Computed values

| Compound | Symmetry | Method | Result |
|---|---|---|---|
| Ir₂HfSc₂ | P3̄m1, trigonal | r2SCAN | cell volume V (5 atoms) 98.51 Å³ |
| Pd₃Ti₂Mg | P4/mmm, tetragonal | r2SCAN | cell volume V 93.15 Å³; number of atoms in the cell 6 |
| NbBe₃N₃ | P6̄m2, hexagonal | r2SCAN | cell volume V (7 atoms) 55.37 Å³ |
| BiAlBa₂O₆ | Fm3̄m, cubic | r2SCAN | cell volume V 537.0 Å³; number of formula units Z 4 |
| guanajuatite (Bi₂Se₃) | - | PET-MAD-S 1.6 (machine-learned potential) | cell volume V 600.3 Å³; number of formula units Z 4 |
| rock-salt YS | Fm-3m | PBEsol | cell volume V 162.1 Å³; number of atoms in the cell 8 |
| In₃Sc₂YN₆ | C2/m, monoclinic | PBEsol | cell volume V 297.8 Å³; number of atoms in the cell 24; volume per atom 12.41 Å³ |
| BaGeO₃ | R3̄, rhombohedral | r2SCAN | cell volume V (hexagonal axes, Z = 6) 424.5 Å³ |